orthorhombic Ba2WO5 in Pnma, No. 62 (+1.5% biaxial strain in the (001) plane) was studied in PET-OMAD-S (machine-learned potential), where its volume equals 15 Å³ per atom.
Within r²SCAN+U, Li2MnV(P2O7)2 in P1 is found to have a volume of 12 Å³ per atom.
Cs5S2I in I4/mcm was studied in r²SCAN+rVV10, where its volume equals 43 Å³ per atom.
hexagonal MgZrSe2 in P6_3/mmc, No. 194 was studied in LDA, where its volume equals 19 Å³ per atom.
Within SOGGA, cubic SrLu2Se4 in Fd-3m, No. 227 is found to have a volume of 30 Å³ per atom.
trigonal Nb2CuCS2 in P3m1, No. 156 (at 10 GPa) was studied in HSE06, where its volume equals 14 Å³ per atom.
rhombohedral GeSi6C in R3m, No. 160 (+1.6% uniaxial strain along [1-100]) was studied in GFN1-xTB (tight binding), where its volume equals 20 Å³ per atom.
Within PBEsol, Li2PbGeS3Se in Cm (-1% biaxial strain in the (010) plane) is found to have a volume of 21 Å³ per atom.
Within r2SCAN, V3Mo2Cr in Cmmm is found to have a volume of 14 Å³ per atom.
orthorhombic LaSn2S4 in Cmcm, No. 63 was studied in r²SCAN+rVV10, where its volume equals 24 Å³ per atom.
Within HSE06, orthorhombic RaAu2Cl6 in Immm, No. 71 is found to have a volume of 29 Å³ per atom.
Y2ScTe3 in Immm was studied in r²SCAN+rVV10, where its volume equals 28 Å³ per atom.